First-principles data

With r2SCAN+rVV10, we obtain for cubic LiGa (111) on a GaSe (0001) [P$\bar{6}$m2] substrate a shortest distance across of 2.70 Å and an interface dipole of -0.61 eV. Calculations on cubic SmRh (100) on a tetragonal Bi$_{2}$MgO$_{6}$ (100) substrate, lattice match 2 with r2SCAN+rVV10 yield a shortest distance across of 2.17 Å and an interface dipole of -0.971 eV.